formula; symmetry; method; result
CuPt-ordered In2AsP; -; r²SCAN+rVV10; "mean Bader charge on indium atoms 0.90 e; mean Bader charge on arsenic atoms -0.85 e; mean Bader charge on phosphorus atoms -0.95 e"
C13H14N4O5; P-1; r²SCAN+rVV10; "mean Bader charge on carbon atoms 0.28 e; mean Bader charge on hydrogen atoms 0.12 e; mean Bader charge on oxygen atoms -0.67 e; mean Bader charge on nitrogen atoms -0.52 e"
Fr2ThPo3; C2/m; r²SCAN+rVV10; "mean Bader charge on francium atoms 0.74 e; mean Bader charge on thorium atoms 1.96 e; mean Bader charge on polonium atoms -1.14 e"
NaCm(SO4)2; P-1; r2SCAN; "mean Bader charge on sodium atoms 0.92 e; average Bader charge of Cm 2.31 e; mean Bader charge on sulfur atoms 4.09 e; mean Bader charge on oxygen atoms -1.43 e"
wolframite-type MnReO4; -; r²SCAN+U; "mean Bader charge on manganese atoms 1.65 e; mean Bader charge on rhenium atoms 2.79 e; mean Bader charge on oxygen atoms -1.11 e"
VFeRuSi; F-43m; r2SCAN; "mean Bader charge on vanadium atoms 1.10 e; mean Bader charge on iron atoms -0.09 e; mean Bader charge on ruthenium atoms -1.07 e; mean Bader charge on silicon atoms 0.05 e"
CaY3Cu4; R-3m; r2SCAN; "mean Bader charge on calcium atoms 1.27 e; mean Bader charge on yttrium atoms 1.51 e; mean Bader charge on copper atoms -1.45 e"
Zr5Sn3Ge; P6_3/mcm; r2SCAN; "mean Bader charge on zirconium atoms 1.19 e; mean Bader charge on tin atoms -1.53 e; mean Bader charge on germanium atoms -1.37 e"